| compound | space group | system | method | mean electron effective mass [m_e] |
|---|---|---|---|---|
| La4O8Pt | Cmmm | at 1.5 GPa | DFT (PBEsol) | 0.57 |
| AsB4P3 | P6_3mc | - | DFT-LDA | 0.30 |